orthorhombic Y3GaS6 in Cmc21, orthorhombic / r²SCAN / unit cell volume (40 atoms) 916.8 Å³
monoclinic W2SnS3Se3 in Cm, monoclinic / rVV10 / cell volume (Z = 2) 396.6 Å³
cubic PaPtAl in F-43m, cubic / r²SCAN / unit-cell volume 274.7 Å³ / number of atoms in the cell 12
L10 PdCu in P4/mmm / GGA-PBEsol / unit-cell volume (Z = 1) 25.99 Å³
CaLuAgTe3 in Pnma / r²SCAN+rVV10 / unit cell volume (Z = 4) 689.8 Å³
trigonal Hf2SnS4Se2 in P-3m1, trigonal / HSE06+D3 / unit cell volume (Z = 1) 217.1 Å³
hexagonal PdNiGe in P63/mmc, hexagonal / DFT-LDA / unit cell volume 77.81 Å³ / number of formula units Z 2
tetragonal Sr2HfSe4 in I4/mmm, tetragonal / GGA-PBEsol / cell volume 400.5 Å³ / number of atoms in the cell 14 / volume per atom 28.61 Å³
ScNiSn in Pnma / GGA-PBE / unit-cell volume (Z = 4) 218.9 Å³
monoclinic TaWSi4 in C2/m, monoclinic / GGA-PBE / unit-cell volume 170.4 Å³ / number of formula units Z 2
CaZnAl in F-43m / PET-MAD-S 1.6 (machine-learned potential) / unit-cell volume 289.0 Å³ / number of formula units Z 4
AlSi3N5 in P21 / r²SCAN / unit cell volume 191.0 Å³ / number of atoms in the cell 18 / volume per atom 10.61 Å³
trigonal InAlWO6 in P-31c, trigonal / r²SCAN / unit cell volume 197.5 Å³ / number of formula units Z 2 / volume per atom 10.97 Å³
orthorhombic Tl2GeClBr3 in Immm, orthorhombic / GGA-PBEsol / volume of the unit cell (Z = 2) 444.7 Å³
marcasite iron disulphide in Pnnm, orthorhombic / MACE-MPA-0 (machine-learned potential) / volume of the conventional unit cell (Z = 2) 80.07 Å³
monoclinic Ta2O3F4 in P21/m, monoclinic / r²SCAN+rVV10 / unit cell volume 229.3 Å³ / number of formula units Z 2
cubic PdAu7 in Fm-3m, cubic / r²SCAN+rVV10 / unit cell volume 540.2 Å³ / number of atoms in the cell 32
orthorhombic silicon dioxide in Pna21, orthorhombic / GGA-PBE / volume of the conventional unit cell (12 atoms) 185.5 Å³ / volume per atom 15.46 Å³
rhombohedral AgCu5 in R32, rhombohedral / GGA-PBEsol / unit cell volume (hexagonal axes) 221.1 Å³ / number of atoms in the cell 18 / volume per atom 12.29 Å³
hexagonal RbHgSb in P63/mmc, hexagonal / MS2 / volume of the unit cell 221.1 Å³ / number of atoms in the cell 6
orthorhombic Li2CsCl3 in Immm, orthorhombic / PET-MAD-S 1.6 (machine-learned potential) / unit cell volume 290.0 Å³ / number of formula units Z 2
tetragonal HfRu2Ge in P4/mmm, tetragonal / GGA-PBEsol / unit cell volume (4 atoms) 59.16 Å³
Pu2O5 in C2/c / r²SCAN+U / cell volume (Z = 4) 450.5 Å³ / volume per atom 16.09 Å³
zircon-type yttrium orthophosphate / r²SCAN0 / unit-cell volume 283.2 Å³ / number of formula units Z 4
hexagonal Hf4C2BiS in P-6m2, hexagonal / r²SCAN / conventional cell volume 131.8 Å³ / number of formula units Z 1
rhombohedral Pd3Mg in R-3m, rhombohedral / HSE / cell volume (hexagonal axes) 183.5 Å³ / number of formula units Z 3 / volume per atom 15.29 Å³
orthorhombic HfIBr2 in Amm2, orthorhombic / HSEsol / cell volume 580.8 Å³ / number of formula units Z 4 / volume per atom 36.30 Å³
orthorhombic Ca3TaN3 in Cmcm, orthorhombic / MACE-MPA-0 (machine-learned potential) / unit-cell volume 477.2 Å³ / number of atoms in the cell 28
monoclinic Ba3HfZr2Sb6 in C2/m, monoclinic / SevenNet-0 (machine-learned potential) / volume of the conventional unit cell (24 atoms) 797.6 Å³ / volume per atom 33.23 Å³
hexagonal ordered Ti1.5Zr0.5BiP in P-6m2, hexagonal / HSE / volume of the unit cell 307.2 Å³ / number of atoms in the cell 16
Sr6PbO8 in Fm-3m / HSE / unit cell volume 1058 Å³ / number of formula units Z 4
trigonal Si19As6H6F4 in P3, trigonal / r²SCAN / volume of the conventional unit cell 696.1 Å³ / number of atoms in the cell 35 / volume per atom 19.89 Å³